{"formula": "monoclinic F8MgO2V2", "sg": "C2/m", "xc": "r2SCAN+D3(BJ)", "volume of the unit cell (Z = 2) [Å³]": 362.1}
{"formula": "rhombohedral GeMn2O6Zn", "sg": "R3", "xc": "GGA-PBEsol", "unit cell volume (hexagonal axes, 30 atoms) [Å³]": 295.8, "volume per atom [Å³]": 9.858}
{"formula": "trigonal Br3CsK2", "sg": "P-3m1", "xc": "GGA-PBEsol", "unit cell volume (6 atoms) [Å³]": 232.1}
{"formula": "Cd6STe5", "sg": "C222", "xc": "GGA-PBEsol", "cell volume V [Å³]": 777.3, "number of formula units Z": 2}
{"formula": "tetragonal Bi3Ga2In", "sg": "I-4m2", "xc": "GGA-PBEsol", "volume of the unit cell (12 atoms) [Å³]": 405.1, "volume per atom [Å³]": 33.76}
{"formula": "orthorhombic CsCuSSe2Zr", "sg": "Cmcm", "xc": "r²SCAN", "cell volume V [Å³]": 619.2, "number of atoms in the cell": 24, "volume per atom [Å³]": 25.80}
{"formula": "cubic O6Sr2TiZr", "sg": "Fm-3m", "xc": "r²SCAN", "conventional cell volume [Å³]": 521.6, "number of formula units Z": 4, "volume per atom [Å³]": 13.04}
{"formula": "hcp Nb", "xc": "PET-OMat-S (machine-learned potential)", "volume of the unit cell (2 atoms) [Å³]": 37.72}